First-principles data

When Zr2GaN in P63/mmc is calculated with r2SCAN, the magnetization M is 0.00 μ_B/atom.
We ran r2SCAN on Hf2Zn2Ga in Cmmm and found that its stiffness coefficient c44 is 60.9 GPa, its stiffness coefficient c55 is 91.0 GPa and its stiffness coefficient c66 is 90.1 GPa.